crystal & space group & case & method & phonon thermal conductivity along the c axis at 300 K from r2SCAN Boltzmann transport calculations [W m⁻¹ K⁻¹] \\
\hline
Al$_4$Si$_3$O$_{12}$ & I$\bar{4}$2d & temperature: 300 & r2SCAN & 16.22 \\
Ba3SiTe4Br2 & Cmc21 & temperature: 300 & r2SCAN & 0.93 \\
Li$_2$GeO$_3$ (lithium metagermanate) & C2/c & temperature: 300 & r2SCAN & 4.59 \\
Ag$_2$SiO$_3$ (silver metasilicate) & P2$_1$2$_1$2$_1$ & temperature: 300 & r2SCAN & 1.17 \\
CuMgHg$_2$GaTe$_5$ & C2 & temperature: 300 & r2SCAN & 0.85 \\